DFT results

Mo₂S₅SeV (space group P3m1); r2SCAN (remark: another spin order may be lower); total magnetic moment: 0.93 μB per formula unit
CdZr(AsO4)2 (space group I-4m2); HSE06; total magnetic moment: 0.00 μB per formula unit